{"compound": "monoclinic Mg2Al2GeTe3", "space_group": "P21", "system": "carriers: holes", "method": "hybrid DFT (HSE06)", "hole mass in HSE06, in the lightest direction [mₑ]": 0.28, "hole mass in HSE06, in the heaviest direction [mₑ]": 8.08, "assured density-of-states mass of the holes in HSE06 [mₑ]": 1.16, "complexity factor of the holes in HSE06": 3.1, "assured complexity factor of the holes in HSE06": 2.4, "least vertical distance from the holes' band to the next, near its edge, in HSE06 [eV]": 0.21}